## Hf2SnN (R3m)
r²SCAN results
Re ε_r at 633 nm wavelength: 0.30
imaginary part of the relative permittivity at 633 nm: 18

## LaPt2In2 (I4/mmm)
r²SCAN results
Re ε_r at 633 nm wavelength: -3.1
imaginary part of the relative permittivity at 633 nm: 8.9

## TaPd2Au2 (C2/m)
r²SCAN results
Re ε_r at 633 nm wavelength: 7.3
imaginary part of the relative permittivity at 633 nm: 27

## Nb3VSn2C2 (P3m1)
r²SCAN results
Re ε_r at 633 nm wavelength: -1.1
imaginary part of the relative permittivity at 633 nm: 16

## Hf2Ru5B2As (P4/mbm)
r²SCAN results
Re ε_r at 633 nm wavelength: 17
imaginary part of the relative permittivity at 633 nm: 22

## Nb5GaP2 (I4/mcm)
r²SCAN results
Re ε_r at 633 nm wavelength: -0.54
imaginary part of the relative permittivity at 633 nm: 23

## AgGa5Al4 (C2/m)
r²SCAN results
Re ε_r at 633 nm wavelength: -31
imaginary part of the relative permittivity at 633 nm: 31

## SrGaSn (P-6m2)
r²SCAN results
Re ε_r at 633 nm wavelength: 9.7
imaginary part of the relative permittivity at 633 nm: 11

## CaRuAs2 (P4/nmm)
r²SCAN results
Re ε_r at 633 nm wavelength: -1.2
imaginary part of the relative permittivity at 633 nm: 18

## Pd4AuBi (C2/m)
r²SCAN results
Re ε_r at 633 nm wavelength: -7.3
imaginary part of the relative permittivity at 633 nm: 21

## TiTeSe (P3m1)
r²SCAN+rVV10 results
Re ε_r at 633 nm wavelength: 3.9
imaginary part of the relative permittivity at 633 nm: 8.0

## MgAgZn (Immm)
r²SCAN results
Re ε_r at 633 nm wavelength: -15
imaginary part of the relative permittivity at 633 nm: 14

## Mg5Au3 (P63/mcm)
r²SCAN results
Re ε_r at 633 nm wavelength: -23
imaginary part of the relative permittivity at 633 nm: 13

## ScPd9Cu2 (P4/mmm)
r²SCAN results
Re ε_r at 633 nm wavelength: -9.0
imaginary part of the relative permittivity at 633 nm: 18

## Mg3AgZn2 (P4/mmm)
r²SCAN results
Re ε_r at 633 nm wavelength: -30
imaginary part of the relative permittivity at 633 nm: 15

## CaIrIn2Ga2 (Pmma)
r²SCAN results
Re ε_r at 633 nm wavelength: 13
imaginary part of the relative permittivity at 633 nm: 29

## V12Rh3Ir (Pmmm)
r²SCAN results
Re ε_r at 633 nm wavelength: -12
imaginary part of the relative permittivity at 633 nm: 43

## Ba2PdGa4Ge3 (P-4m2)
r²SCAN results
Re ε_r at 633 nm wavelength: 0.74
imaginary part of the relative permittivity at 633 nm: 22

## Mg4PdAgAu2 (R-3m)
r²SCAN results
Re ε_r at 633 nm wavelength: -15
imaginary part of the relative permittivity at 633 nm: 14

## TmFe2Si2 (I4/mmm)
r²SCAN results
Re ε_r at 633 nm wavelength: 1.4
imaginary part of the relative permittivity at 633 nm: 15

## SrRhAl3 (P4/nmm)
r²SCAN results
Re ε_r at 633 nm wavelength: -1.3
imaginary part of the relative permittivity at 633 nm: 19

## TiVC (I-42d)
r²SCAN results
Re ε_r at 633 nm wavelength: 1.9
imaginary part of the relative permittivity at 633 nm: 21

## Nb8Pt (I4/mmm)
r²SCAN results
Re ε_r at 633 nm wavelength: -11
imaginary part of the relative permittivity at 633 nm: 27

## SrIrGa4 (Pmma)
r²SCAN results
Re ε_r at 633 nm wavelength: 7.9
imaginary part of the relative permittivity at 633 nm: 29